DFT results

DFT (r2SCAN) predicts that MgGaCrS4 in Imma (at T = 300 K) has a phonon frequency at 50% of cumulative κ_lat (grain size 100 nm) of 68 cm-1 and a phonon frequency at 90% of cumulative κ_lat (grain size 100 nm) of 230 cm-1.
DFT (r2SCAN) gives RbLiS in P4/nmm (at 300 K) a phonon frequency at 50% of cumulative κ_lat (grain size 100 nm) of 48 cm-1 and a phonon frequency at 90% of cumulative κ_lat (grain size 100 nm) of 181 cm-1.
r2SCAN+rVV10 predicts that Ba2SnSe3F2 in Pnma (at T = 300 K) has a phonon frequency at 50% of cumulative κ_lat (grain size 100 nm) of 44 cm-1 and a phonon frequency at 90% of cumulative κ_lat (grain size 100 nm) of 106 cm-1.
r2SCAN+rVV10 gives Ca2Bi2Se5 in P-3m1 (at T = 300 K) a phonon frequency at 50% of cumulative κ_lat (grain size 100 nm) of 51 cm-1 and a phonon frequency at 90% of cumulative κ_lat (grain size 100 nm) of 137 cm-1.